Calculated properties

VNi8 in I4/mmm | PBEsol+DMFT | γ 49.221 mJ/(mol K²)
HfTiSi in P4/nmm | PBEsol+DMFT | γ 7.425 mJ/(mol K²)
YCuCoGe<sub>2</sub> in I-4m2, #119 | PBEsol+DMFT | γ 21.940 mJ/(mol K²)
Nb<sub>3</sub>Co<sub>8</sub>Ni in P3m1, #156, external pressure of 12 GPa | PBEsol+DMFT | γ 61.48 mJ/(mol K²)
Nb<sub>3</sub>Fe<sub>3</sub>Ni<sub>3</sub>In<sub>2</sub>Ga in Imm2, #44 | PBEsol+DMFT | γ 87.19 mJ/(mol K²)
Ni3GeS4 in Pmm2 | PBEsol+DMFT | γ 24.720 mJ/(mol K²)
1T-TiSe<sub>2</sub>, under uniaxial strain of +3.6% in the [11-20] direction | PBEsol+DMFT | γ 1.545 mJ/(mol K²)
Ta3CrW2C3 in P3m1 | PBEsol+DMFT | γ 9.756 mJ/(mol K²)
Pt<sub>2</sub>Co<sub>5</sub>Al<sub>7</sub> in P2/m, #10 | PBEsol+DMFT | γ 63.50 mJ/(mol K²)
Ti<sub>6</sub>HfAl in P-6m2, #187, -0.5% (0001) biaxial strain | PBEsol+DMFT | γ 20.424 mJ/(mol K²)
CuAgBr<sub>2</sub>Cl<sub>2</sub> in C2, #5 | PBEsol+DMFT (remark: not the ground state) | γ 6.228 mJ/(mol K²)
Y8Ni in P-62m | PBEsol+DMFT | γ 33.165 mJ/(mol K²)
NiCu<sub>3</sub> in P-6m2, #187 | PBEsol+DMFT | γ 7.876 mJ/(mol K²)
Rh<sub>2</sub>Co in P-3m1, #164 | PBEsol+DMFT | γ 27.492 mJ/(mol K²)
CoCN<sub>2</sub> in P6<sub>3</sub>/mmc, #194, biaxially strained by -3% in the (0001) plane, cell otherwise fixed | PBEsol+DMFT | γ 4.332 mJ/(mol K²)
PtPdAuGa in P4mm | PBEsol+DMFT | γ 2.744 mJ/(mol K²)
B20 CrGe in P213, -0.75% uniaxial strain along [111] | PBEsol+DMFT | γ 13.052 mJ/(mol K²)
HfTiP in P-62m, #189 | PBEsol+DMFT | γ 5.667 mJ/(mol K²)
LaNb<sub>2</sub>Ir<sub>2</sub> in Fmmm, #69 | PBEsol+DMFT | γ 8.160 mJ/(mol K²)
TaRhCoPt in Pmmm, #47, under uniaxial strain of -0.5% in the [001] direction | PBEsol+DMFT | γ 12.804 mJ/(mol K²)
Co<sub>4</sub>Cu(0001) surface in R-3m, #166, d<sub>slab</sub> = 10.1 Å | PBEsol+DMFT | γ 77.95 mJ/(mol K²)
TiMnPdCd in Pmmm, -1.5% biaxial strain in the (010) plane | PBEsol+DMFT | γ 43.04 mJ/(mol K²)
La2ZrRuAs2O2 in P-4m2 | PBEsol+DMFT | γ 7.512 mJ/(mol K²)
NbCrB3 in Amm2, 1 + 1 superlattice | PBEsol+DMFT | γ 11.725 mJ/(mol K²)